DFT results

Task: estimate the DFT-r2SCAN result for LaRu2GeAs (I4mm).
Answer: G-modulus 75.2 GPa, Young's modulus 188 GPa, Poisson's coefficient ν 0.25, crystallographic density Dx 8.66 g/cc, K 123 GPa and AU 0.30

Q: What does DFT-r2SCAN give for orthorhombic SrF₂ (strontium difluoride) (Amm2, #38)?
A: The G-modulus is 34 GPa and the Young's modulus is 90 GPa.
As measured, SrF2 (Fm-3m) has a Young's modulus of 89 GPa. As measured, SrF2 (fluorite, Fm-3m) has a shear modulus of 34.6 GPa (300 K, Hill average of single-crystal constants, ultrasonic pulse).

Task: estimate the r2SCAN+rVV10 result for tetragonal Mn₅As₂Te₂ (P4̄m2, #115).
Answer: G-modulus 19 GPa and Young's modulus 47 GPa

Q: What does DFT-r2SCAN give for orthorhombic MoNbB (Cmcm, #63)?
A: The G-modulus is 162 GPa and the Young's modulus is 404 GPa.

Task: estimate the r2SCAN+rVV10 result for orthorhombic SnCa₃Te₄ (Cmmm, #65).
Answer: G-modulus 26.2 GPa, Young's modulus 65.3 GPa, Poisson's coefficient ν 0.24, crystallographic density Dx 4.83 g/cc, K 42.7 GPa and AU 1.1

Q: What does DFT-r2SCAN give for tetragonal In₃Pd₁₂Ta (P4/mmm, #123)?
A: The G-modulus is 63.8 GPa, the Young's modulus is 170 GPa, the Poisson's coefficient ν is 0.33, the crystallographic density Dx is 11.8 g/cc, the K is 171 GPa and the AU is 0.62.

Q: What does r2SCAN+rVV10 give for monoclinic Li₂Sn(OH)₆·2H₂O (P2₁/c, #14)?
A: The G-modulus is 22.0 GPa, the Young's modulus is 57.4 GPa, the Poisson's coefficient ν is 0.30, the crystallographic density Dx is 2.75 g/cc, the K is 48.5 GPa and the AU is 1.8.

Q: What does r2SCAN+rVV10 give for monoclinic HfPb₅O₈ (P2/m, #10)?
A: The G-modulus is 14 GPa and the Young's modulus is 39 GPa.

Task: estimate the DFT-r2SCAN result for monoclinic PdLaCaSi₂ (C2/m, #12).
Answer: G-modulus 38.4 GPa, Young's modulus 98.4 GPa, Poisson's coefficient ν 0.28, crystallographic density Dx 4.93 g/cc, K 73.8 GPa and AU 0.33

Task: estimate the DFT-r2SCAN result for hexagonal Hf₄SbAs₂P (P6̄m2, #187).
Answer: G-modulus 70.9 GPa, Young's modulus 180 GPa, Poisson's coefficient ν 0.27, crystallographic density Dx 10.4 g/cc, K 131 GPa and AU 1.0

Task: estimate the DFT-r2SCAN result for tetragonal Ni₉Nb₂Sc (P4/mmm, #123).
Answer: G-modulus 63.1 GPa, Young's modulus 171 GPa, Poisson's coefficient ν 0.36, crystallographic density Dx 8.62 g/cc, K 201 GPa and AU 0.06

Task: estimate the DFT-r2SCAN result for CrFe3Ir12 (P4/mmm).
Answer: G-modulus 174 GPa, Young's modulus 439 GPa, Poisson's coefficient ν 0.26, crystallographic density Dx 19 g/cc, K 306 GPa and AU 0.51

Task: estimate the r2SCAN+rVV10 result for tetragonal Al₂CaTe₄ (I422, #97).
Answer: G-modulus 15.4 GPa, Young's modulus 39.8 GPa, Poisson's coefficient ν 0.29, crystallographic density Dx 4.58 g/cc, K 30.4 GPa and AU 3.2

Q: What does DFT-r2SCAN give for tetragonal MgLa₂Ge (P4/mmm, #123)?
A: The G-modulus is 23.5 GPa, the Young's modulus is 60.6 GPa, the Poisson's coefficient ν is 0.29, the crystallographic density Dx is 5.44 g/cc, the K is 47.9 GPa and the AU is 0.38.

Task: estimate the r2SCAN+D4 result for rhombohedral GeAs₂Te₄ (R3̄m, #166).
Answer: G-modulus 27 GPa and Young's modulus 65 GPa

Q: What does DFT-r2SCAN give for tetragonal AlMg₃₀CuO₃₂ (P4/mmm, #123)?
A: The G-modulus is 127 GPa, the Young's modulus is 305 GPa, the Poisson's coefficient ν is 0.20, the crystallographic density Dx is 3.72 g/cc, the K is 168 GPa and the AU is 0.22.

Task: estimate the DFT-r2SCAN result for tetragonal RhBaAsF (P4/nmm, #129).
Answer: G-modulus 34.2 GPa, Young's modulus 88.6 GPa, Poisson's coefficient ν 0.30, crystallographic density Dx 6.71 g/cc, K 71.9 GPa and AU 0.36

Q: What does DFT-PBEsol give for Rh5Si3 (Pbam)?
A: The G-modulus is 87 GPa and the Young's modulus is 231 GPa.

Task: estimate the DFT-r2SCAN result for orthorhombic RuHfGe₂ (Pbam, #55).
Answer: G-modulus 89 GPa and Young's modulus 228 GPa

Task: estimate the DFT-r2SCAN result for hexagonal Ga₃RhBa₂ (P6₃/mmc, #194).
Answer: G-modulus 24.0 GPa, Young's modulus 60.7 GPa, Poisson's coefficient ν 0.26, crystallographic density Dx 6.62 g/cc, K 37.9 GPa and AU 1.1

Q: What does r2SCAN+rVV10 give for monoclinic InSbSe (Cm, #8)?
A: The G-modulus is 19.8 GPa, the Young's modulus is 49.6 GPa, the Poisson's coefficient ν is 0.25, the crystallographic density Dx is 5.93 g/cc, the K is 31.0 GPa and the AU is 1.2.

Task: estimate the DFT-r2SCAN result for tetragonal Zn₂Rh₄TiZr (P4/mmm, #123).
Answer: G-modulus 82.7 GPa, Young's modulus 218 GPa, Poisson's coefficient ν 0.32, crystallographic density Dx 9.71 g/cc, K 201 GPa and AU 0.22

Task: estimate the DFT-r2SCAN result for tetragonal Pt₄Co (I4/mmm, #139).
Answer: G-modulus 82.6 GPa, Young's modulus 224 GPa, Poisson's coefficient ν 0.35, crystallographic density Dx 19.2 g/cc, K 253 GPa and AU 0.98

Task: estimate the DFT-PBEsol result for tetragonal Fe₄MnN₅ (I4̄m2, #119).
Answer: G-modulus 62 GPa and Young's modulus 174 GPa

Q: What does DFT-r2SCAN give for Ag2Au3 (P4/m)?
A: The G-modulus is 28 GPa and the Young's modulus is 79 GPa.

Task: estimate the r2SCAN+rVV10 result for C7H7CoNO6 (C2/c).
Answer: G-modulus 15.8 GPa, Young's modulus 41.4 GPa, Poisson's coefficient ν 0.31, crystallographic density Dx 2.13 g/cc, K 23.9 GPa and AU 5.0

Task: estimate the r2SCAN+rVV10 result for tetragonal AuRb₅O₂Te (P4/mmm, #123).
Answer: G-modulus 10.9 GPa, Young's modulus 28.5 GPa, Poisson's coefficient ν 0.30, crystallographic density Dx 4.37 g/cc, K 23.8 GPa and AU 0.97

Q: What does DFT-r2SCAN give for SrN2 (I4/mmm)?
A: The G-modulus is 38 GPa and the Young's modulus is 98 GPa.

Q: What does DFT-r2SCAN give for tetragonal SnMg₂SiN₄ (I4̄2m, #121)?
A: The G-modulus is 86.8 GPa, the Young's modulus is 221 GPa, the Poisson's coefficient ν is 0.28, the crystallographic density Dx is 4.33 g/cc, the K is 164 GPa and the AU is 1.4.

Q: What does DFT-r2SCAN give for YAuSe2 (Ima2)?
A: The G-modulus is 26.3 GPa, the Young's modulus is 67.6 GPa, the Poisson's coefficient ν is 0.28, the crystallographic density Dx is 7.71 g/cc, the K is 48.0 GPa and the AU is 1.8.

Task: estimate the DFT-r2SCAN result for LaMgRu2Ge2 (P4mm).
Answer: G-modulus 45.9 GPa, Young's modulus 118 GPa, Poisson's coefficient ν 0.29, crystallographic density Dx 7.08 g/cc, K 89.0 GPa and AU 1.3

Q: What does r2SCAN+rVV10 give for tetragonal Ag₄Ba₂Sb₃As (P4̄m2, #115)?
A: The G-modulus is 19.8 GPa, the Young's modulus is 53.5 GPa, the Poisson's coefficient ν is 0.35, the crystallographic density Dx is 7.35 g/cc, the K is 61.3 GPa and the AU is 0.54.